Computed values

Ga2Se5 (C2/c) was studied in a calculation of effective masses (r2SCAN on HSE06+D3's structure, without spin-orbit coupling) (remark: or more), where its effective hole mass mh* along the direction of largest mass equals 50 m₀.